Computed values

r2SCAN+rVV10 gives amorphous 61.3Ta$_2$O$_5$-22.6TiO$_2$-16.1SiO$_2$ (mol%) (remark: a learned potential made the glass) an electronic dielectric constant of 4.21 and a static dielectric constant of 18.1. r2SCAN+rVV10 gives amorphous 40P$_2$O$_5$–20Al$_2$O$_3$–35Na$_2$O–5K$_2$O (mol%) (remark: a learned potential made the glass) an electronic dielectric constant of 2.28 and a static dielectric constant of 6.36.